Compound  Symmetry  System  Theory  Seebeck coefficient (1e+18 cm⁻³ doping, 300 K) [μV/K]  Seebeck coefficient (1e+19 cm⁻³ doping, 300 K) [μV/K]  Seebeck coefficient (1e+20 cm⁻³ doping, 300 K) [μV/K]  Seebeck coefficient (1e+21 cm⁻³ doping, 300 K) [μV/K]
Sr3(BO3)P  P63/mmc  holes  HSE06+SOC  691  492  293  94